Compound, Space group, Case, Functional, Remark, Result
amorphous Ta0.9La0.1O2.4 on GaN, -, -, r2SCAN, a learned potential made the glass, density of the dielectric 7.070 g/cm³; insulator ε∞ 4.065
monoclinic RhSiTe, P2_1/c, -, r2SCAN, -, 44 component of the elastic stiffness tensor in Voigt notation 71.9 GPa; 55 component of the elastic stiffness tensor in Voigt notation 68.7 GPa; 66 component of the elastic stiffness tensor in Voigt notation 93.6 GPa; 15 component of the elastic stiffness tensor in Voigt notation 7.0 GPa; 25 component of the elastic stiffness tensor in Voigt notation -15.4 GPa; 35 component of the elastic stiffness tensor in Voigt notation -28.1 GPa
hexagonal neodymium platinum antimonide NdPtSb, P6_3mc, -, r2SCAN, -, Vzz(Sb) -5.45 ×10²¹ V/m²; η of the EFG at Sb 0.00; size of the Sb NMR quadrupolar coupling CQ 71.6 MHz; frequency of the uppermost Sb NQR line 21.5 MHz
monoclinic strontium arsenide SrAs2, P2_1/c, -, r2SCAN+rVV10, -, atomic volume 27.2 Å³ per atom
CsAgSnCl6, P312, -, HSE06, -, formation enthalpy -1.23 eV atom⁻¹
EuInN, P4/nmm, -, r2SCAN, -, ratio of absorption cross-section to particle volume for a small sphere suspended in water at wavelengths of 400 to 700 nm 34 μm²/μm³; ratio of absorption cross-section to particle volume for a small sphere suspended in water at wavelengths of 700 to 1350 nm 5.4 μm²/μm³
monoclinic magnesium rhodium fluoride MgRhF6, C2/m, -, r2SCAN+rVV10, -, opposite-spin valence band edge below the VBM 0.23 eV; energy of the other spin channel's band edge above the conduction band minimum 2.08 eV
rhombohedral potassium thallium nickel fluoride K2TlNiF6, R-3, -, r2SCAN+U, -, mean Bader atomic volume of potassium 19.4 Å³; mean Bader atomic volume of thallium 20.6 Å³; mean Bader atomic volume of nickel 8.9 Å³; mean Bader atomic volume of fluorine 15.2 Å³
tetragonal NaAgHgSiTe4, I-4, -, PBEsol, -, electron effective mass 0.09 mₑ
monoclinic cesium calcium cadmium selenide Cs2CaCd2Se4, C2/m, -2% (010) biaxial strain, PBEsol, -, calculated Eg^dir 1.448 eV
monoclinic potassium calcium tin chloride KCaSnCl5, C2/c, -, r2SCAN+rVV10, -, mean Bader atomic volume of potassium 21.7 Å³; mean Bader atomic volume of calcium 13.4 Å³; mean Bader atomic volume of tin 24.1 Å³; mean Bader atomic volume of chlorine 34.6 Å³
tetragonal MgMnPt4Au2N2, I4/mmm, lattice fixed to that of MgMnNi4Au2N2, r2SCAN, -, average distance from each atom to its closest neighbor 2.078 Å; average of the 2 shortest interatomic distances from the Pt site 1.920 Å